Simulation summary

According to PET-OMat-S (machine-learned potential), Ni4Zn5 in I4/mmm has a cell volume V of 222.8 Å³, a number of formula units Z of 2 and a volume per atom of 12.38 Å³.
According to PBE0, thortveitite-type Mn2P2O7 has a cell volume V of 254.1 Å³ and a number of formula units Z of 2.
According to SevenNet-0 (machine-learned potential), Ba2ZnAl7 in P-4m2, #115 has a cell volume V of 237.4 Å³ and a number of formula units Z of 1.
According to r2SCAN, Nd4Ni3Ga in Pmm2 has a cell volume V (8 atoms) of 183.0 Å³.
At the PBEsol level, Mg4ZrGeO8 in I-4, #82 shows a cell volume V of 362.7 Å³, a number of atoms in the cell of 28 and a volume per atom of 12.95 Å³.
At the AM05 level, BaAuZn2Si in I4mm, #107 shows a cell volume V of 207.4 Å³, a number of atoms in the cell of 10 and a volume per atom of 20.74 Å³.
At the MACE-MPA-0+D3(BJ) (machine-learned potential) level, C14H8S2 in P21/c, #14 shows a cell volume V of 1076 Å³, a number of formula units Z of 4 and a volume per atom of 11.21 Å³.
According to SevenNet-l3i5 (machine-learned potential), Mn9Ag2IrN3 in P-3m1, #164 has a cell volume V (Z = 1) of 183.2 Å³.
According to WC, LaTeBr in P4/nmm, #129 has a cell volume V (Z = 2) of 177.6 Å³.
According to PBEsol, La3CaMg2 in P4/mmm, #123 has a cell volume V of 194.5 Å³ and a number of atoms in the cell of 6.
At the MACE-MPA-0 (machine-learned potential) level, Rh3Si2 in P-3m1, #164 shows a cell volume V of 70.54 Å³ and a number of atoms in the cell of 5.
At the PBEsol level, Ti2Ni3Rh3 in R-3m, #166 shows a cell volume V (hexagonal axes, Z = 3) of 302.9 Å³.
At the r2SCAN+U+rVV10 level, Cs3MnI6 in P21/c, #14 shows a cell volume V (Z = 2) of 942.6 Å³.
At the r2SCAN+rVV10 level, CdPbTeO6 in P312, #149 shows a cell volume V (9 atoms) of 119.5 Å³ and a volume per atom of 13.28 Å³.
According to WC, CaGa6 in Pm-3m, #221 has a cell volume V of 206.0 Å³ and a number of formula units Z of 1.
According to r2SCAN, ScTa2CoB4 in Immm, #71 has a cell volume V (16 atoms) of 184.2 Å³ and a volume per atom of 11.51 Å³.
According to GAM, Sn5SSe3Te in I4mm, #107 has a cell volume V of 648.0 Å³ and a number of formula units Z of 2.
According to PBEsol, Y2TiAl3 in R-3m, #166 has a cell volume V (hexagonal axes, Z = 3) of 367.4 Å³ and a volume per atom of 20.41 Å³.
According to PBE+U, GdGa2Al in R-3m, #166 has a cell volume V (hexagonal axes, 36 atoms) of 715.7 Å³.
According to PBE, fcc Ca in Fm-3m has a cell volume V of 168.6 Å³ and a number of atoms in the cell of 4.
At the WC level, Ag2ZnSnS4 in I-42m, #121 shows a cell volume V (Z = 2) of 363.4 Å³.
At the PBEsol level, Al2HfZn3 in P4/mmm shows a cell volume V of 94.81 Å³, a number of atoms in the cell of 6 and a volume per atom of 15.80 Å³.
At the HSE03 level, CaAg2 in P6/mmm, #191 shows a cell volume V of 73.57 Å³ and a number of formula units Z of 1.
At the r2SCAN level, CuAuGa2Al2 in P4mm, #99 shows a cell volume V (12 atoms) of 203.9 Å³.
According to r2SCAN+rVV10, CuMg2I5 in Cmcm has a cell volume V of 1071 Å³, a number of atoms in the cell of 32 and a volume per atom of 33.47 Å³.
According to r2SCAN+rVV10, ZnSn2SiO5 in P21/c, #14 has a cell volume V (36 atoms) of 585.0 Å³.
According to r2SCAN, Ba3AgGa in C2/m has a cell volume V (Z = 4) of 864.6 Å³.
At the PET-OMAD-S (machine-learned potential) level, tetragonal HfO2 shows a cell volume V of 65.20 Å³ and a number of formula units Z of 2.
According to rev-vdW-DF2, Pd4H3 in R-3m, #166 has a cell volume V (hexagonal axes) of 202.7 Å³ and a number of atoms in the cell of 21.
According to r2SCAN, TiAlGe in Cmmm has a cell volume V (Z = 4) of 189.2 Å³.
According to r2SCAN+U, La3NpO7 in P-1, #2 has a cell volume V (Z = 2) of 357.3 Å³.
At the r2SCAN level, Li2CeSe3 in C2/m shows a cell volume V of 554.9 Å³ and a number of formula units Z of 4.